Calculated properties

a thermal average over PBEsol's bands (fitted to HSE06's) run on 2H-molybdenum disulfide finished: conductivity effective mass of holes from the HSE06 band structure = 0.742 m₀